Ba3SiO5 (I4/mcm, #140) was studied in HSE06 hybrid DFT, where its theoretical band gap equals 5.0 eV. RaPb3O4 (P-62c, #190) was studied in HSE06 hybrid DFT, where its theoretical band gap equals 2.9 eV.